r²SCAN+D3(BJ)-ATM gives NaLi2O3 (R32) (remark: doubtful: the cell and its end members may not have kept one structure) a mixing enthalpy with respect to P-6m2 LiO and P-6m2 NaO of 114.6 meV/atom.